Simulation summary

DFT-HSE06 gives orthorhombic Sn2SeTe (No. 25) a unit-cell volume of 121.7 Å³, a number of formula units Z of 1 and a volume per atom of 30.43 Å³.